First-principles data

We ran HSEsol on AgCuB2S4 (Pc) and found that its cell volume V (Z = 2) is 237.6 Å³.
When MgWF6 (R-3) is calculated with r2SCAN+U, the unit cell volume (hexagonal axes, 24 atoms) is 321.1 Å³.
When MgScInAl (Pmmm) is calculated with HSE06 hybrid DFT, the unit-cell volume is 81.04 Å³ and the number of formula units Z is 1.
We ran SevenNet-l3i5 (machine-learned potential) on W4TiCN4 (P3m1) and found that its cell volume is 103.0 Å³, its number of formula units Z is 1 and its volume per atom is 10.30 Å³.
When ReO3 (P6_322) is calculated with DFT (PBE), the unit cell volume (Z = 2) is 91.95 Å³.
When ZrTiCu2Ge4 (P4mm) is calculated with r2SCAN meta-GGA, the cell volume is 125.5 Å³ and the number of atoms in the cell is 8.
When Y2Ni2O5 (Cmcm) is calculated with r2SCAN+U, the conventional cell volume is 420.1 Å³ and the number of atoms in the cell is 36.
When ScAlN2 (R3m) is calculated with DFT (PBEsol), the unit cell volume (hexagonal axes) is 148.2 Å³ and the number of atoms in the cell is 12.
When rutile MgF2 (P42/mnm) is calculated with PET-OMAD-S (machine-learned potential), the unit-cell volume (6 atoms) is 65.92 Å³ and the volume per atom is 10.99 Å³.
We ran rev-vdW-DF2 on YZn2 (Fd-3m) and found that its unit cell volume (Z = 8) is 451.3 Å³.
We ran r2SCAN meta-GGA on Nb3Rh2Au (P4/mmm) and found that its cell volume V is 97.20 Å³ and its number of atoms in the cell is 6.
We ran RPBE on EuCd2P2 (P-3m1) and found that its unit cell volume (Z = 1) is 121.6 Å³.